DFT results

Rb2GeTe2Se (space group C2/m) was studied in r²SCAN+rVV10, where its zz component of the Ge electric-field-gradient tensor in its principal axis system equals -7.45 ×10²¹ V/m², its η of the EFG at Ge equals 0.65, its unsigned quadrupole coupling constant (QCC) of Ge equals 35.3 MHz, its Ge NQR frequency ν_NQR (highest line) equals 5.68 MHz, its zz component of the Se electric-field-gradient tensor in its principal axis system equals -35.1 ×10²¹ V/m² and its η of the EFG at Se equals 0.35. Within HSE06 with spin–orbit coupling, electrons in YWB4 (space group Pbam) is found to have a S at carrier concentration 1e+18 cm⁻³ and T = 300 K of -572 μV/K, a S at carrier concentration 1e+19 cm⁻³ and T = 300 K of -376 μV/K, a S at carrier concentration 1e+20 cm⁻³ and T = 300 K of -193 μV/K and a S at carrier concentration 1e+21 cm⁻³ and T = 300 K of -54 μV/K. K2TlInI4 (space group P2/m) was studied in r²SCAN+rVV10, where its cell volume per atom equals 43 Å3/atom. Within r²SCAN+U, Rb2CoPdO4 (space group Amm2) is found to have a θCW of -30 K.